{"formula": "ilmenite-type CuO₃V", "sg": "R3̄", "xc": "r²SCAN", "r2SCAN electronic dielectric constant": 18.14}
{"formula": "cubic AsNa₃S₄", "sg": "I4̄3m", "xc": "r²SCAN", "r2SCAN electronic dielectric constant": 4.22}
{"formula": "trigonal CsCu₃O₂", "sg": "P3̄m1", "xc": "r²SCAN", "r2SCAN electronic dielectric constant": 4.67}
{"formula": "spinel-type Al₂HgSe₄", "xc": "r²SCAN", "r2SCAN electronic dielectric constant": 8.67}
{"formula": "orthorhombic Ga₂MgO₈Si₂", "sg": "Cmce", "xc": "r²SCAN", "r2SCAN electronic dielectric constant": 3.23}
{"formula": "monoclinic CaO₆SrTe₂", "sg": "P2₁/c", "xc": "r²SCAN", "r2SCAN electronic dielectric constant": 3.60}
{"formula": "hexagonal AcN₃Zn₃", "sg": "P6₃/m", "xc": "r²SCAN", "r2SCAN electronic dielectric constant": 6.78}
{"formula": "thortveitite-type Ge₂In₂O₇", "xc": "r²SCAN", "r2SCAN electronic dielectric constant": 3.59}
{"formula": "tetragonal O₄PbSi", "sg": "I4₁/amd", "xc": "r²SCAN", "r2SCAN electronic dielectric constant": 4.83}
{"formula": "defect chalcopyrite Al₂CdTe₄", "sg": "I4̄", "xc": "r²SCAN", "r2SCAN electronic dielectric constant": 7.16}
{"formula": "cubic O₃Pb₂Rb₂", "sg": "I2₁3", "xc": "r²SCAN", "r2SCAN electronic dielectric constant": 4.50}
{"formula": "monoclinic Br₂Pd₃S₄", "sg": "C2/m", "xc": "r²SCAN", "r2SCAN electronic dielectric constant": 11.05}
{"formula": "monoclinic Ca₂N₅PW", "sg": "Cc", "xc": "r²SCAN", "r2SCAN electronic dielectric constant": 4.79}
{"formula": "monoclinic BBeLiO₃", "sg": "Cc", "xc": "r²SCAN", "r2SCAN electronic dielectric constant": 2.84}
{"formula": "tetragonal GeHfO₄", "sg": "I4₁/a", "xc": "r²SCAN", "r2SCAN electronic dielectric constant": 4.32}
{"formula": "B1 CsF", "xc": "r²SCAN", "r2SCAN electronic dielectric constant": 2.31, "lab value": "electronic permittivity 2.16"}